Calculated properties

formula; symmetry; functional; spectral reflectance R(λ) at 450 nm [%]; spectral reflectance R(λ) at 550 nm [%]; spectral reflectance R(λ) at 633 nm [%]; spectral reflectance R(λ) at 650 nm [%]
HfMoRhTi; F-43m, #216; DFT-r2SCAN; 60; 53; 55; 56
B3C2Nb4; Cmcm, #63; DFT-r2SCAN; 57; 64; 58; 58
InPd3Zr2; P-3m1, #164; DFT-r2SCAN; 39; 40; 47; 48
CoHfZr2; Pnma, #62; DFT-r2SCAN; 55; 57; 57; 57
AlB4V; Immm, #71; DFT-r2SCAN; 40; 40; 47; 49
Y6Rh2Ga; Immm; DFT-r2SCAN; 49; 54; 54; 55
Zr2NiGa8; P4/mmm; DFT-r2SCAN; 56; 56; 56; 57
Sc6SbAs2Te3; C2/m; DFT-r2SCAN; 34; 33; 33; 33
LaSTe2; Cmcm, #63; r²SCAN+rVV10; 47; 58; 59; 61
InLaMg11; C2/m, #12; DFT-r2SCAN; 75; 74; 77; 77
CuLa2PdZn4; Amm2, #38; DFT-r2SCAN; 56; 62; 59; 58
AsCS2Y4; I4/mmm, #139; DFT-r2SCAN; 25; 28; 32; 32
SrAg6In6; Immm; DFT-r2SCAN; 70; 74; 75; 75
Au2BaIn; Pnma, #62; DFT-r2SCAN; 45; 51; 56; 56
Au8CuSn2; Immm, #71; DFT-r2SCAN; 65; 70; 73; 74
Sc2Au4ZnSn; R-3m; DFT-r2SCAN; 49; 58; 66; 67